Within r²SCAN, In₈Sn₃ (space group C2/m) is found to have a states at the Fermi level of 0.44 per eV per atom.
Cu₂AuSiS₄ (space group I4̄2m) was studied in r²SCAN, where its states at the Fermi level equals 0.77 per eV per atom.
TiRhAu (space group Imm2) was studied in r²SCAN, where its states at the Fermi level equals 0.45 per eV per atom.
Pd₃Ag₄Au₄ (space group Amm2) was studied in r²SCAN, where its states at the Fermi level equals 0.28 per eV per atom.
ScHf₂Ru₃ (space group P4/mmm) was studied in r²SCAN, where its states at the Fermi level equals 0.30 per eV per atom.
RhBi₄ (space group P4/nbm) was studied in r²SCAN+rVV10, where its states at the Fermi level equals 0.55 per eV per atom.
Ba₃CaLa₂Te₆ (space group C2/m) was studied in r²SCAN+rVV10, where its states at the Fermi level equals 0.40 per eV per atom.
Within r²SCAN, Ca₂Pd₇InP₃ (space group I4̄m2) is found to have a states at the Fermi level of 0.41 per eV per atom.
Y₂Pd₃Au₃ (space group R32) was studied in r²SCAN, where its states at the Fermi level equals 0.50 per eV per atom.
Within r²SCAN, La₅Co₂Al₂ (space group Pbam) is found to have a states at the Fermi level of 0.63 per eV per atom.
Within r²SCAN, Mg₄AgIn₂ (space group Cmmm) is found to have a states at the Fermi level of 0.31 per eV per atom.
Y₂CuZn (space group P4/mmm) was studied in r²SCAN, where its states at the Fermi level equals 0.70 per eV per atom.
Ti₂TaAlC₂ (space group P6₃/mmc) was studied in r²SCAN, where its states at the Fermi level equals 0.38 per eV per atom.
Rh₂Pd₃Pt₂ (space group C2/m) was studied in r²SCAN, where its states at the Fermi level equals 1.00 per eV per atom.
Within r²SCAN, RhPd₆Pt (space group P4/mmm) is found to have a states at the Fermi level of 1.24 per eV per atom.
YAu₂In (space group P6₃/mmc) was studied in r²SCAN, where its states at the Fermi level equals 0.46 per eV per atom.
Within r²SCAN, Hf₂Ni₂Rh₄C (space group I4/mmm) is found to have a states at the Fermi level of 0.024 per eV per atom.
NaTl (space group Cmcm) was studied in r²SCAN, where its states at the Fermi level equals 0.47 per eV per atom.
Within r²SCAN, Ru5Al6 (space group Immm) is found to have a states at the Fermi level of 0.62 per eV per atom.
Within r²SCAN, Mg₂AgIn (space group Pmm2) is found to have a states at the Fermi level of 0.27 per eV per atom.
Within r²SCAN+rVV10, Ba₆Bi₂ON (space group Fm3̄m) is found to have a states at the Fermi level of 0.34 per eV per atom.
IrNb₄S₈ (space group P6₃/mmc) was studied in r²SCAN, where its states at the Fermi level equals 0.23 per eV per atom.
Within r²SCAN, Ca6Ni2Sn (space group Immm) is found to have a states at the Fermi level of 0.46 per eV per atom.
Within r²SCAN, VCrB₃ (space group Cmcm) is found to have a states at the Fermi level of 0.40 per eV per atom.
CaZrZn2 (space group P4/mmm) was studied in r²SCAN, where its states at the Fermi level equals 0.41 per eV per atom.
Within r²SCAN, Ba2Pd3 (space group Cmce) is found to have a states at the Fermi level of 0.22 per eV per atom.
Within r²SCAN, Ni₂Pt₈Ge (space group C2/m) is found to have a states at the Fermi level of 0.74 per eV per atom.
Within r²SCAN, CaPt₂Au₄ (space group I4/mmm) is found to have a states at the Fermi level of 0.38 per eV per atom.
Within r²SCAN, TaWMo₆ (space group P4/mmm) is found to have a states at the Fermi level of 0.41 per eV per atom.
Within r²SCAN, ZrGa₂Al (space group I4̄m2) is found to have a states at the Fermi level of 0.27 per eV per atom.
Within r²SCAN, CoRhSb2 (space group P-3m1) is found to have a states at the Fermi level of 0.47 per eV per atom.
Within r²SCAN, Sc₃Mg₂ (space group P4/mmm) is found to have a states at the Fermi level of 0.90 per eV per atom.